{"formula": "amorphous Ba31Si30Al26Mg13 oxide", "xc": "r2SCAN+rVV10", "remark": "a learned potential made the glass", "mass density (ρ) [g/cm^3]": 3.786, "E-modulus [GPa]": 65.284, "average cation coordination number": 5.090, "average bond distance [Å]": 2.217, "ΔE_form [eV atom⁻¹]": -3.169}
{"formula": "U2BiSe", "sg": "R-3m", "xc": "r²SCAN", "calculated density [g/cm^3]": 10.68, "energy relative to the most stable decomposition products [meV atom⁻¹]": 28, "atomisation energy per atom [eV atom⁻¹]": 4.85, "total density of states (TDOS) at EF [per eV per atom]": 0.34}
{"formula": "CaCuGe", "sg": "P-6m2", "xc": "r²SCAN", "calculated density [g/cm^3]": 4.980, "mean nearest-neighbor separation [Å]": 2.685, "a [Å]": 4.302, "c lattice constant [Å]": 3.666, "avg. NN distance at the Ca site (12 neighbors) [Å]": 3.087}
{"formula": "Cd7Se4Te3", "sg": "R3m", "xc": "r²SCAN", "calculated density [g/cm^3]": 7.011, "mean nearest-neighbor separation [Å]": 2.904, "a [Å]": 4.130, "c lattice constant [Å]": 71.45, "avg. NN distance at the Cd site (6 neighbors) [Å]": 2.931}
{"formula": "Pd2AgCd", "sg": "I4/mmm", "xc": "r²SCAN", "calculated density [g/cm^3]": 10.91, "energy relative to the most stable decomposition products [meV atom⁻¹]": -11, "atomisation energy per atom [eV atom⁻¹]": 3.33, "total density of states (TDOS) at EF [per eV per atom]": 0.22}
{"formula": "Ca3Ti3Cu4", "sg": "Pmmn", "xc": "r²SCAN", "calculated density [g/cm^3]": 4.01, "energy relative to the most stable decomposition products [meV atom⁻¹]": 116, "atomisation energy per atom [eV atom⁻¹]": 3.58, "total density of states (TDOS) at EF [per eV per atom]": 0.63}
{"formula": "amorphous Y0.81Al0.19O1.5", "xc": "r2SCAN+rVV10", "remark": "a learned potential made the glass", "mass density (ρ) [g/cm^3]": 4.835, "E-modulus [GPa]": 116, "average cation coordination number": 5.82, "average bond distance [Å]": 2.221, "ΔE_form [eV atom⁻¹]": -3.71}
{"formula": "La3RuBr3", "sg": "I4132", "xc": "r2SCAN+rVV10", "calculated density [g/cm^3]": 5.74}
{"formula": "barium orthovanadate (Ba3V2O8)", "sg": "R-3m", "xc": "r2SCAN+rVV10", "calculated density [g/cm^3]": 5.25, "energy relative to the most stable decomposition products [meV atom⁻¹]": -151, "atomisation energy per atom [eV atom⁻¹]": 6.22, "lab value": "density 5.14 g/cm³ (hexagonal, 298 K)"}
{"formula": "Sc3AlN2", "sg": "Cmcm", "xc": "r²SCAN", "calculated density [g/cm^3]": 3.71, "energy relative to the most stable decomposition products [meV atom⁻¹]": 53, "atomisation energy per atom [eV atom⁻¹]": 5.79, "total density of states (TDOS) at EF [per eV per atom]": 0.31}
{"formula": "Co8Ir", "sg": "I4/mmm", "xc": "r²SCAN", "calculated density [g/cm^3]": 10.77, "atomisation energy per atom [eV atom⁻¹]": 4.98, "total density of states (TDOS) at EF [per eV per atom]": 0.71}
{"formula": "Y4Rh7Ge6", "sg": "C2/m", "xc": "r²SCAN", "calculated density [g/cm^3]": 8.28, "energy relative to the most stable decomposition products [meV atom⁻¹]": 56, "atomisation energy per atom [eV atom⁻¹]": 5.52, "total density of states (TDOS) at EF [per eV per atom]": 0.38}